Calculated properties

triclinic nickel platinum selenide (Ni2PtSe4) in P-1, #2 by r2SCAN -> colour CIELAB (L*) 77, colour CIELAB (a*) -1, colour CIELAB (b*) 5, colour CIELAB (C*) 5
tetragonal intermetallic Ta4Nb4W in I4/mmm, #139 by r2SCAN -> colour CIELAB (L*) 75, colour CIELAB (a*) 2, colour CIELAB (b*) -2, colour CIELAB (C*) 2
monoclinic copper aluminum sulfide (Cu2AlS3) in Cc, #9 by r2SCAN -> colour CIELAB (L*) 38, colour CIELAB (a*) -4, colour CIELAB (b*) -6, colour CIELAB (C*) 7
cubic manganese iridium boride (Mn2Ir6B) in Fm-3m, #225 by r2SCAN -> colour CIELAB (L*) 80, colour CIELAB (a*) 2, colour CIELAB (b*) -1, colour CIELAB (C*) 2
orthorhombic MgZr3NiIr2Al2 in Amm2, #38 by r2SCAN -> colour CIELAB (L*) 80, colour CIELAB (a*) -1, colour CIELAB (b*) 5, colour CIELAB (C*) 5
rhombohedral europium molybdenum fluoride (EuMoF6) in R-3, #148 by r2SCAN+U -> colour CIELAB (L*) 23, colour CIELAB (a*) -1, colour CIELAB (b*) -3, colour CIELAB (C*) 3
hexagonal niobium rhodium germanide (NbRhGe) in P-6m2, #187 by r2SCAN -> colour CIELAB (L*) 81, colour CIELAB (a*) -6, colour CIELAB (b*) -1, colour CIELAB (C*) 6
monoclinic intermetallic Cu2Au8Al in C2/m, #12 by r2SCAN -> colour CIELAB (L*) 84, colour CIELAB (a*) 5, colour CIELAB (b*) 16, colour CIELAB (C*) 16